Compound	Space group	Functional	Remark	Result
Co₄Cr₁₆O₃₉	Pmm2	r2SCAN+U	the magnetic order is undecided	largest atomic moment 1.89 μB; magnetisation 0.50 T; lead of parallel spins over the best other order -6 meV per magnetic atom
FeMn₄Sb₅	Cmcm	PBE	-	largest atomic moment 2.96 μB; magnetisation 0.57 T; size of the spin polarisation at Fermi level 16 %; lead of parallel spins over the best other order -31 meV per magnetic atom
FeO₈RbSe₂	P3̄	r2SCAN+U	-	largest atomic moment 4.05 μB; magnetisation 0.00 T; lead of parallel spins over the best other order -1 meV per magnetic atom
HgTi	P4/mmm	r2SCAN	-	largest atomic moment 0.95 μB; magnetisation 0.00 T; size of the spin polarisation at Fermi level 0.0 %; lead of parallel spins over the best other order -5 meV per magnetic atom